DFT results

## ScPd$_{9}$Cu$_{2}$ in No. 123
r2SCAN results
interband part of Im ε(ω) at a photon energy of 0.5 eV: 131
interband part of Im ε(ω) at a photon energy of 0.75 eV: 61
interband part of Im ε(ω) at a photon energy of 1 eV: 40
interband part of Im ε(ω) at a photon energy of 1.25 eV: 34
interband part of Im ε(ω) at a photon energy of 1.5 eV: 28
interband part of Im ε(ω) at a photon energy of 2 eV: 17

## Co2GaGe2 in C2/c
r2SCAN results
Bader partial charge averaged over Co sites: -0.19 e
Bader partial charge averaged over Ga sites: 0.37 e
Bader partial charge averaged over Ge sites: 0.01 e

## C$_{18}$H$_{12}$FNO$_{3}$ in No. 2
r²SCAN+rVV10 results
energy offset between the first and second valence bands: 0.21 eV

## Co$_{72}$Ta$_{16}$B$_{12}$ metallic glass (at.%)
r2SCAN results
remark: a learned potential made the glass; this method failed its lab check
lattice component of the thermal conductivity at room temperature: 0.69 W/mK

## P63/mmc La(0001) on I4/mcm Mo5Si3(110)
r²SCAN+rVV10 results
work of separation: 3.07 J/m^2
closest atomic contact across the interface: 2.83 Å
work function of La minus that of Mo$_{5}$Si$_{3}$: -1.17 eV

## Ba$_{6}$PtAu$_{5}$ in No. 65
r2SCAN results
mean interband ε″ (800–2500 nm): 4.2

## MgCd3O4 in Cmmm
HSE06 with spin–orbit coupling results
σ/τ (undoped, 900 K): 0.0032 ×10¹⁸ per Ω m s

## LuY$_{7}$Mo$_{8}$F$_{48}$ in No. 148
r²SCAN+U results
volumetric mass density: 3.62 g cm⁻³
decomposition energy (negative if stable): 52 meV atom⁻¹

## Sr2Au7Sn in P-4m2
r2SCAN results
mean atomic volume: 23 Å³/atom

## Ge$_{3}$Se$_{2}$S in No. 12
r²SCAN with spin–orbit coupling results
remark: The undoped crystal's own electrons and holes change the coefficient by 10 μV/K or more up to 10¹⁸ per cm³ at 300 K, up to 10¹⁹ at 600 K and up to 10¹⁹ at 900 K, and the second set's often at heavier doping and lower temperature too. Those values hang on the overlap, and on giving electrons and holes the same relaxation time. r2SCAN can close a real gap. HSE06 gives these bands a gap of 0.15 eV
intrinsic Seebeck coefficient along the least conductive principal axis at room temperature: 58 μV/K
intrinsic Seebeck coefficient along the least conductive principal axis at 600 K: 49 μV/K
intrinsic Seebeck coefficient along the least conductive principal axis at 900 K: 44 μV/K

## Cu$_{14}$AlSi in No. 38
r2SCAN results
lightness (L*): 88
a* value: -1
yellowness (b*): 9
metric chroma C*$_{ab}$: 9

## ordered Sn$_{0.25}$Si$_{0.75}$ in No. 10
PBEsol results
mean atomic volume: 23 Å³/atom

## L10 CoNi in P4/mmm
r2SCAN results
compression modulus: 224 GPa

## Ni$_{5}$Pt$_{6}$Ge in No. 71
r2SCAN results
Fermi-level DOS projected onto Ni 3d orbitals (per eV per Ni atom): 1.33
Fermi-level DOS projected onto Pt 5d orbitals (per eV per Pt atom): 0.52
Fermi-level DOS projected onto Ge 4s orbitals (per eV per Ge atom): 0.097
Fermi-level DOS projected onto Ge 4p orbitals (per eV per Ge atom): 0.22

## B$_{7}$NP$_{6}$ in No. 146
r2SCAN results
ε$_{s}$: 9

## GdDySe$_{2}$I$_{2}$ in No. 25
r²SCAN+rVV10 results
average electron effective mass: 4.50 m_0

## CeCoSi in No. 129
r2SCAN results
shear modulus μ: 40.8 GPa
Young's modulus E: 103 GPa
negative ratio of transverse to axial strain: 0.26
volumetric mass density: 6.77 g cm⁻³
B: 71.8 GPa
universal elastic anisotropy index: 0.87

## BaZn$_{3}$(CO$_{3}$)$_{4}$ in No. 155
r2SCAN results
NLO coefficient d$_{powder}$: 1.07 pm/V
maximum SHG coefficient d for parallel pump and harmonic polarizations: 1.54 pm/V
Miller's delta: 0.122 pm/V

## Ag$_{2}$MgGeS$_{4}$ in No. 121, temperature: 900, bands: hse06, carriers: holes, doping: 19
strained cells' levels (r²SCAN, without spin-orbit coupling) results
hole deformation potential Ξ$_{h}$: 1.8 eV

## CaYO2(O2) in Cm
r2SCAN results
energy above the convex hull: 104 meV atom⁻¹
cohesive energy per atom: 5.52 eV/atom
volumetric mass density: 3.84 g cm⁻³

## ZnGaTe2I in C2221
r²SCAN+rVV10 results
mean atomic volume: 32 Å³/atom

## C$_{6}$HN$_{2}$OS$_{4}$ in No. 43
r²SCAN+rVV10 results
Fermi-level DOS projected onto C 2p orbitals (per eV per C atom): 0.19
Fermi-level DOS projected onto H 1s orbitals (per eV per H atom): 0.002
Fermi-level DOS projected onto O 2p orbitals (per eV per O atom): 0.27
Fermi-level DOS projected onto N 2p orbitals (per eV per N atom): 0.46
Fermi-level DOS projected onto S 3p orbitals (per eV per S atom): 0.41

## tetragonal TiAlN$_{2}$ (001) [rock salt (100)]/cubic AlP (110) interface
r²SCAN+rVV10 results
closest atomic contact across the interface: 1.98 Å
interfacial dipole: -2.98 eV

## HfZnGa in No. 12
r2SCAN results
mean interband ε″ (800–2500 nm): 26

## TiZrSn2P2 in P4mm
HSE06 results
computed E$_{gap}$: 0.0 eV

## rhombohedral AgBiSe2 in R-3m, Pb on Bi's site
r²SCAN with HSE06 band edges results
(-1/0) level relative to the valence band maximum: 0.00 eV
(-1/0) level's depth below the conduction band minimum: 0.72 eV

## amorphous Al58Si35Ba7 oxide
r²SCAN+rVV10 results
remark: a learned potential made the glass
harmonic vibrational heat capacity per unit mass at 500 K: 0.876 J g⁻¹ K⁻¹
harmonic vibrational heat capacity per unit mass at 600 K: 0.926 J g⁻¹ K⁻¹

## C15 ZrZn$_{2}$ in No. 227
RPBE results
ΔE$_{f}$: -0.3 eV/atom
observed: formation enthalpy -148 kJ/mol (298 K)

## Rh$_{3}$Zn$_{3}$Ga in No. 65
r2SCAN results
real relative permittivity (n² − k²) at 633 nm: -2.8
absorptive part ε$_{2}$ of the complex permittivity for 633 nm light: 19

## Ni$_{6}$Pt$_{5}$Ge in No. 71
r2SCAN results
Bader partial charge averaged over Ni sites: 0.34 e
Bader partial charge averaged over Pt sites: -0.50 e
Bader partial charge averaged over Ge sites: 0.46 e

## Hf$_{2}$TiSiC$_{4}$ in No. 156, ordered P3m1 structure with 10% unlike-atom pairs
PBEsol results
mean atomic volume: 14 Å³/atom

## γ′-Ni$_{3}$Ga
PET-OMat-S (machine-learned potential) results
remark: without LO-TO splitting
ω$_{max}$(Γ): 276 1/cm